First-principles data

- ReNi (P-6m2): DFT (PBE) theoretical bandgap energy 0.0 eV
- rhombohedral bismuth triiodide: HSE06 hybrid DFT theoretical bandgap energy 3.1 eV [lab value: band gap 1.73 eV]
- rubidium strontium fluoride (R3c): r2SCAN meta-GGA theoretical bandgap energy 6.9 eV
- Ru2Ga2Al (I4/mmm): r2SCAN meta-GGA theoretical bandgap energy 0.0 eV